Simulation summary

Task: estimate the r2SCAN+rVV10 result for ordered AgIn₀.₅Ga₀.₅Te₂ (I4̄2m).
Answer: vib. entropy (50 K) 40.4 J/(mol K), vib. entropy (100 K) 86.0 J/(mol K), vib. entropy (200 K) 146.8 J/(mol K), vib. entropy (298 K) 184.8 J/(mol K), vib. entropy (600 K) 253.6 J/(mol K) and vib. entropy (1000 K) 304.4 J/(mol K)

Q: What does r2SCAN+U give for FeVO₄·H₂O (P1̄)?
A: The vib. entropy (50 K) is 7.2 J/(mol K), the vib. entropy (100 K) is 32.4 J/(mol K), the vib. entropy (200 K) is 91.8 J/(mol K), the vib. entropy (298 K) is 144.0 J/(mol K), the vib. entropy (600 K) is 261.0 J/(mol K) and the vib. entropy (1000 K) is 359.1 J/(mol K).

Task: estimate the r2SCAN+rVV10 result for Ba3GeO (Pnma).
Answer: vib. entropy (50 K) 43.5 J/(mol K), vib. entropy (100 K) 100.0 J/(mol K), vib. entropy (200 K) 174.5 J/(mol K), vib. entropy (298 K) 222.0 J/(mol K), vib. entropy (600 K) 307.5 J/(mol K) and vib. entropy (1000 K) 371.0 J/(mol K)

Task: estimate the r2SCAN meta-GGA result for AgB₂O₄ (I4̄2d).
Answer: vib. entropy (50 K) 4.9 J/(mol K), vib. entropy (100 K) 18.9 J/(mol K), vib. entropy (200 K) 51.1 J/(mol K), vib. entropy (298 K) 83.3 J/(mol K), vib. entropy (600 K) 168.7 J/(mol K) and vib. entropy (1000 K) 247.1 J/(mol K)

Q: What does r2SCAN meta-GGA give for Rb₂H₃PO₈Se (Pc)?
A: The vib. entropy (50 K) is 51 J/(mol K), the vib. entropy (100 K) is 125 J/(mol K), the vib. entropy (200 K) is 234 J/(mol K), the vib. entropy (298 K) is 316 J/(mol K), the vib. entropy (600 K) is 501 J/(mol K) and the vib. entropy (1000 K) is 664 J/(mol K).

Task: estimate the r2SCAN meta-GGA result for NbP2 (C2/m).
Answer: vib. entropy (50 K) 1.8 J/(mol K), vib. entropy (100 K) 11.7 J/(mol K), vib. entropy (200 K) 39.6 J/(mol K), vib. entropy (298 K) 63.3 J/(mol K), vib. entropy (600 K) 111.3 J/(mol K) and vib. entropy (1000 K) 148.5 J/(mol K)

Task: estimate the r2SCAN+rVV10 result for Cs6K3GaSb4 (P63/mmc).
Answer: vib. entropy (50 K) 190 J/(mol K), vib. entropy (100 K) 385 J/(mol K), vib. entropy (200 K) 612 J/(mol K), vib. entropy (298 K) 748 J/(mol K), vib. entropy (600 K) 990 J/(mol K) and vib. entropy (1000 K) 1168 J/(mol K)

Task: estimate the r2SCAN meta-GGA result for TaCo2B4 (Immm).
Answer: vib. entropy (50 K) 2.8 J/(mol K), vib. entropy (100 K) 18.2 J/(mol K), vib. entropy (200 K) 60.9 J/(mol K), vib. entropy (298 K) 102.2 J/(mol K), vib. entropy (600 K) 199.5 J/(mol K) and vib. entropy (1000 K) 282.8 J/(mol K)

Q: What does r2SCAN+U give for ordered Ba₀.₂₅Sr₀.₇₅CoO₃ (P1)?
A: The vib. entropy (50 K) is 9.0 J/(mol K), the vib. entropy (100 K) is 29.0 J/(mol K), the vib. entropy (200 K) is 69.0 J/(mol K), the vib. entropy (298 K) is 103.5 J/(mol K), the vib. entropy (600 K) is 179.0 J/(mol K) and the vib. entropy (1000 K) is 240.0 J/(mol K).

Task: estimate the r2SCAN+U+rVV10 result for CoAl₂Cl₈ (cobalt(II) tetrachloroaluminate) (C2/c).
Answer: vib. entropy (50 K) 50 J/(mol K), vib. entropy (100 K) 133 J/(mol K), vib. entropy (200 K) 264 J/(mol K), vib. entropy (298 K) 358 J/(mol K), vib. entropy (600 K) 537 J/(mol K) and vib. entropy (1000 K) 674 J/(mol K)

Task: estimate the r2SCAN+rVV10 result for BaAsS₃ (P2₁/c).
Answer: vib. entropy (50 K) 24.5 J/(mol K), vib. entropy (100 K) 64.0 J/(mol K), vib. entropy (200 K) 126.0 J/(mol K), vib. entropy (298 K) 169.5 J/(mol K), vib. entropy (600 K) 252.5 J/(mol K) and vib. entropy (1000 K) 315.0 J/(mol K)

Q: What does r2SCAN+U give for Al₄CoB₂O₁₀ (P2₁/c)?
A: The vib. entropy (50 K) is 2 J/(mol K), the vib. entropy (100 K) is 20 J/(mol K), the vib. entropy (200 K) is 94 J/(mol K), the vib. entropy (298 K) is 177 J/(mol K), the vib. entropy (600 K) is 396 J/(mol K) and the vib. entropy (1000 K) is 593 J/(mol K).

Q: What does r2SCAN meta-GGA give for Zr₂CN (P4/mmm)?
A: The vib. entropy (50 K) is 2.4 J/(mol K), the vib. entropy (100 K) is 14.0 J/(mol K), the vib. entropy (200 K) is 44.4 J/(mol K), the vib. entropy (298 K) is 72.0 J/(mol K), the vib. entropy (600 K) is 132.4 J/(mol K) and the vib. entropy (1000 K) is 180.8 J/(mol K).

Task: estimate the r2SCAN meta-GGA result for ordered Mg₀.₂₅Zn₀.₇₅O (Pmn2₁).
Answer: vib. entropy (50 K) 2.8 J/(mol K), vib. entropy (100 K) 10.4 J/(mol K), vib. entropy (200 K) 26.4 J/(mol K), vib. entropy (298 K) 40.4 J/(mol K), vib. entropy (600 K) 70.8 J/(mol K) and vib. entropy (1000 K) 95.2 J/(mol K)

Experimentally, CaCrO4 (tetragonal, I41/amd) has a standard entropy of 134 J/(mol K).
Q: What does r2SCAN meta-GGA give for CaCrO4 (I41/a)?
A: The vib. entropy (50 K) is 6.0 J/(mol K), the vib. entropy (100 K) is 28.2 J/(mol K), the vib. entropy (200 K) is 76.2 J/(mol K), the vib. entropy (298 K) is 115.8 J/(mol K), the vib. entropy (600 K) is 202.2 J/(mol K) and the vib. entropy (1000 K) is 273.6 J/(mol K).

Task: estimate the r2SCAN meta-GGA result for hexagonal gadolinium oxysulfide (Gd2O2S) (P3̄m1).
Answer: vib. entropy (50 K) 9.0 J/(mol K), vib. entropy (100 K) 34.5 J/(mol K), vib. entropy (200 K) 85.0 J/(mol K), vib. entropy (298 K) 125.0 J/(mol K), vib. entropy (600 K) 205.5 J/(mol K) and vib. entropy (1000 K) 267.5 J/(mol K)

Q: What does r2SCAN+rVV10 give for CuErBaSe₃ (Cmcm)?
A: The vib. entropy (50 K) is 35.4 J/(mol K), the vib. entropy (100 K) is 97.8 J/(mol K), the vib. entropy (200 K) is 187.2 J/(mol K), the vib. entropy (298 K) is 244.2 J/(mol K), the vib. entropy (600 K) is 346.8 J/(mol K) and the vib. entropy (1000 K) is 423.0 J/(mol K).

As measured, Cu2SnS3 (phase not stated) has a standard entropy of 196.3 J/(mol K) (298 K, EMF).
Task: estimate the r2SCAN meta-GGA result for Cu2SnS3 (Cmc21).
Answer: vib. entropy (50 K) 25.8 J/(mol K), vib. entropy (100 K) 70.8 J/(mol K), vib. entropy (200 K) 145.8 J/(mol K), vib. entropy (298 K) 198.0 J/(mol K), vib. entropy (600 K) 298.2 J/(mol K) and vib. entropy (1000 K) 373.8 J/(mol K)

Task: estimate the r2SCAN meta-GGA result for GaMg₂AgS₄ (I4̄2m).
Answer: vib. entropy (50 K) 30.4 J/(mol K), vib. entropy (100 K) 80.0 J/(mol K), vib. entropy (200 K) 169.6 J/(mol K), vib. entropy (298 K) 236.8 J/(mol K), vib. entropy (600 K) 368.0 J/(mol K) and vib. entropy (1000 K) 468.0 J/(mol K)

Task: estimate the r2SCAN meta-GGA result for Ir₂AlSr₆O₁₂ (C2/m).
Answer: vib. entropy (50 K) 32 J/(mol K), vib. entropy (100 K) 128 J/(mol K), vib. entropy (200 K) 328 J/(mol K), vib. entropy (298 K) 487 J/(mol K), vib. entropy (600 K) 813 J/(mol K) and vib. entropy (1000 K) 1071 J/(mol K)

Q: What does r2SCAN+rVV10 give for Cs3BP2 (C2/c)?
A: The vib. entropy (50 K) is 65.4 J/(mol K), the vib. entropy (100 K) is 130.8 J/(mol K), the vib. entropy (200 K) is 211.8 J/(mol K), the vib. entropy (298 K) is 264.0 J/(mol K), the vib. entropy (600 K) is 361.2 J/(mol K) and the vib. entropy (1000 K) is 435.6 J/(mol K).

Q: What does r2SCAN+U give for ZrFeF₆ (P1̄)?
A: The vib. entropy (50 K) is 23.2 J/(mol K), the vib. entropy (100 K) is 71.2 J/(mol K), the vib. entropy (200 K) is 156.0 J/(mol K), the vib. entropy (298 K) is 219.2 J/(mol K), the vib. entropy (600 K) is 347.2 J/(mol K) and the vib. entropy (1000 K) is 446.4 J/(mol K).

Task: estimate the r2SCAN+U result for FeNd₃O₆ (Cmc2₁).
Answer: vib. entropy (50 K) 16 J/(mol K), vib. entropy (100 K) 59 J/(mol K), vib. entropy (200 K) 148 J/(mol K), vib. entropy (298 K) 223 J/(mol K), vib. entropy (600 K) 378 J/(mol K) and vib. entropy (1000 K) 501 J/(mol K)

Task: estimate the r2SCAN meta-GGA result for Ta6Ni16Si7 (Fm-3m).
Answer: vib. entropy (50 K) 44 J/(mol K), vib. entropy (100 K) 194 J/(mol K), vib. entropy (200 K) 516 J/(mol K), vib. entropy (298 K) 757 J/(mol K), vib. entropy (600 K) 1232 J/(mol K) and vib. entropy (1000 K) 1595 J/(mol K)

Task: estimate the r2SCAN meta-GGA result for Co₂Ta₄N (Fd3̄m).
Answer: vib. entropy (50 K) 16.1 J/(mol K), vib. entropy (100 K) 64.4 J/(mol K), vib. entropy (200 K) 148.4 J/(mol K), vib. entropy (298 K) 207.9 J/(mol K), vib. entropy (600 K) 322.0 J/(mol K) and vib. entropy (1000 K) 409.5 J/(mol K)

Q: What does r2SCAN meta-GGA give for Ca3Co(CN)3 (P63/m)?
A: The vib. entropy (50 K) is 16 J/(mol K), the vib. entropy (100 K) is 58 J/(mol K), the vib. entropy (200 K) is 140 J/(mol K), the vib. entropy (298 K) is 206 J/(mol K), the vib. entropy (600 K) is 346 J/(mol K) and the vib. entropy (1000 K) is 462 J/(mol K).

Task: estimate the r2SCAN meta-GGA result for Sn₂Zn₂Ba (P4/nmm).
Answer: vib. entropy (50 K) 37.5 J/(mol K), vib. entropy (100 K) 97.0 J/(mol K), vib. entropy (200 K) 174.5 J/(mol K), vib. entropy (298 K) 222.5 J/(mol K), vib. entropy (600 K) 308.5 J/(mol K) and vib. entropy (1000 K) 372.0 J/(mol K)

Q: What does r2SCAN+U give for VScO₃ (R3̄)?
A: The vib. entropy (50 K) is 2.0 J/(mol K), the vib. entropy (100 K) is 13.0 J/(mol K), the vib. entropy (200 K) is 48.0 J/(mol K), the vib. entropy (298 K) is 82.0 J/(mol K), the vib. entropy (600 K) is 157.0 J/(mol K) and the vib. entropy (1000 K) is 218.0 J/(mol K).

Task: estimate the r2SCAN+rVV10 result for TaMn₂S₆ (C2/m).
Answer: vib. entropy (50 K) 25.2 J/(mol K), vib. entropy (100 K) 73.8 J/(mol K), vib. entropy (200 K) 172.8 J/(mol K), vib. entropy (298 K) 248.4 J/(mol K), vib. entropy (600 K) 396.0 J/(mol K) and vib. entropy (1000 K) 508.5 J/(mol K)

Q: What does r2SCAN meta-GGA give for Cu2HgSiSeS3 (Cm)?
A: The vib. entropy (50 K) is 44.0 J/(mol K), the vib. entropy (100 K) is 104.0 J/(mol K), the vib. entropy (200 K) is 200.0 J/(mol K), the vib. entropy (298 K) is 268.8 J/(mol K), the vib. entropy (600 K) is 400.0 J/(mol K) and the vib. entropy (1000 K) is 500.8 J/(mol K).

Q: What does r2SCAN meta-GGA give for NaZn(CO₃)(OH) (Pc)?
A: The vib. entropy (50 K) is 12.8 J/(mol K), the vib. entropy (100 K) is 44.0 J/(mol K), the vib. entropy (200 K) is 101.6 J/(mol K), the vib. entropy (298 K) is 147.2 J/(mol K), the vib. entropy (600 K) is 248.8 J/(mol K) and the vib. entropy (1000 K) is 336.0 J/(mol K).

Task: estimate the r2SCAN meta-GGA result for TaW3 (Immm).
Answer: vib. entropy (50 K) 8.4 J/(mol K), vib. entropy (100 K) 38.8 J/(mol K), vib. entropy (200 K) 93.2 J/(mol K), vib. entropy (298 K) 130.0 J/(mol K), vib. entropy (600 K) 198.0 J/(mol K) and vib. entropy (1000 K) 248.4 J/(mol K)